First-principles data

According to DFT-HSE06, antifluorite Mg2Ge (Fm-3m) (remark: of the electrons alone, at long wavelengths) has a refractive index n of 3.68 and a birefringence Δn of 0.000. When Mg2Ge (Fm-3m) is measured, the refractive index is 3.9 (at 550 nm, approximate value).

At the DFT-HSE06 level, ilmenite nickel(II) titanate (structure from r2SCAN with the rVV10 vdW correction) (remark: on the structure from r²SCAN+rVV10, of the electrons alone, at long wavelengths) shows a refractive index n of 2.28 and a birefringence Δn of 0.153.

According to r2SCANh, euclase (BeAlSiO5H) (remark: of the electrons alone, at long wavelengths) has a refractive index n of 1.64 and a birefringence Δn of 0.0200. Experimentally, it has a refractive index of 1.655 (euclase, single crystal, at 589 nm, single value) and a size of the birefringence of 0.019 (euclase, single crystal, at 589 nm).

According to r2SCAN0, wurtzite zinc sulphide (remark: of the electrons alone, at long wavelengths) has a refractive index n of 2.21 and a birefringence Δn of 0.0208. Experiment gives ZnS (wurtzite, P63mc) a size of the birefringence of 0.02. Experiment gives ZnS (zincblende, F-43m) a refractive index of 2.26 (at 3000 nm).